DFT results

[RPA@r²SCAN] TeSe (F4̄3m, No. 216) (remark: doubtful: it includes the strain energy of another functional's geometry): energy difference ΔE with respect to the P1 phase = 650.5 meV atom⁻¹